Computed values

With PBEsol, we obtain for ZrSe2 (Pca21) a lowest zone-centre optic mode frequency (negative when imaginary) of 57.25 cm-1. With PBEsol, we obtain for MgCaBa (I4mm, #107) ((110)-plane biaxial strain: +1%) a lowest zone-centre optic mode frequency (negative when imaginary) of 87.71 cm-1. Calculations on GaZn₂Cu (P6₃/mmc, #194) with PET-OMat-S (machine-learned potential) yield a lowest zone-centre optic mode frequency (negative when imaginary) of 38.93 cm-1. With r2SCAN+D3(BJ), we obtain for Bi₄Sb₂S₃ (P3̄m1, #164) ((0001)-plane biaxial strain: +1.5%) a lowest zone-centre optic mode frequency (negative when imaginary) of -67.75 cm-1. With GFN1-xTB (tight binding), we obtain for Ga5AlP2As4 (R3) (+3.6% uniaxial strain along [1-100]) a lowest zone-centre optic mode frequency (negative when imaginary) of 54.55 cm-1. With PBEsol, we obtain for Ca5B3O9F (Cm) (-1.5% uniaxial strain along [010]) a lowest zone-centre optic mode frequency (negative when imaginary) of 32.85 cm-1, a ⟨ε∞⟩ of 2.994 and an orientationally averaged refractive index in the long-wavelength limit of 1.730. With PET-OMAD-S (machine-learned potential), we obtain for BaCaZn2Si2 (P-3m1) a lowest zone-centre optic mode frequency (negative when imaginary) of 84.90 cm-1. Calculations on GaScCu₂Se₄ (I4̄2m, #121) with PBEsol yield a lowest zone-centre optic mode frequency (negative when imaginary) of 45.68 cm-1.